Simulation summary

| Formula | Method | Remark | Work of separation [J/m2] |
|---|---|---|---|
| Pb(111) [Fm-3m] on CaPtF6(01-12) [R-3] | r2SCAN+rVV10 | this method failed a lab check: work of separation | 1.50 |